Calculations on La4PdAgAu2 (space group R-3m) with DFT-r2SCAN yield an average QTAIM charge of La of 1.41 e, an average QTAIM charge of Pd of -1.53 e, an average QTAIM charge of Ag of -1.01 e and an average QTAIM charge of Au of -1.56 e.

Calculations on RbMnICl2 (space group P21/m) with r²SCAN+U+rVV10 yield an average QTAIM charge of Rb of 0.85 e, an average QTAIM charge of Mn of 1.37 e, an average QTAIM charge of I of -0.70 e and an average QTAIM charge of Cl of -0.76 e.